PBEsol run on cubic perovskite barium zirconate finished: conventional cell volume = 73.01 Å³, number of formula units Z = 1, volume per atom = 14.60 Å³
HSE06 run on CdAt₂ (I-42d) finished: volume of the unit cell = 586.7 Å³, number of atoms in the cell = 12